Computed values

Crystal & Symmetry & Theory & Remark & Result \\
\hline
tetragonal In$_3$GaN$_4$ & I-42m, tetragonal & r2SCAN & - & magnetic moment 0.00 μB per formula unit \\
tetragonal Mg$_2$ZnN$_2$ & I4/mmm, tetragonal & PBE & - & magnetic moment 0.00 μB per formula unit \\
hexagonal MnSe & P6$_3$/mmc, hexagonal & LDA & - & total magnetic moment per formula unit 0.00 μ_B \\
Mn2Te3 & R-3 & revTPSS & - & total spin moment 0.00 μB/formula unit \\
rhombohedral Ag$_3$MnF$_6$ & R-3, rhombohedral & r2SCAN & another spin order may be lower & total magnetic moment 4.01 μB/formula unit \\
monoclinic Li$_3$LuI$_6$ & C2, monoclinic & r²SCAN+rVV10 & - & total spin moment 0.00 μB per formula unit \\
tetragonal BaFe$_2$Si$_2$ & I4/mmm, tetragonal & r2SCAN & - & total spin moment 0.00 μB per formula unit \\
monoclinic CrFeSb$_4$ & P2/m, monoclinic & PBEsol+SOC & other calculations of this phase find no net moment & magnetic moment 3.52 μB per formula unit \\